Simulation summary

| Compound | Space group | Case | Method | Result |
|---|---|---|---|---|
| 1:2 ordered perovskite Ba$_{3}$NiNb$_{2}$O$_{9}$ | - | -2.25% [11$\bar{2}$0] uniaxial strain | CHGNet 0.3.0 (machine-learned potential) | strain energy per atom 3.524 meV atom⁻¹; tension-positive uniaxial stress -3.576 GPa |
| hexagonal ScIrAs (scandium iridium arsenide) | No. 189 | - | r2SCAN | shear modulus μ 76.8 GPa; Young's modulus (Y) 201 GPa; Poisson's ratio ν 0.31; ρ 10.5 g/cm³; K 176 GPa; universal anisotropy 0.24 |